{"compound": "Co3PdTe8", "space_group": "C2/m", "method": "r2SCAN+rVV10", "C46 [GPa]": 9.8}
{"compound": "Y2B5", "space_group": "C2/c", "method": "r²SCAN", "C44 [GPa]": 116, "C55 [GPa]": 108, "C66 [GPa]": 52.5, "C15 [GPa]": 58.4, "C25 [GPa]": -20.1, "C35 [GPa]": -28.5}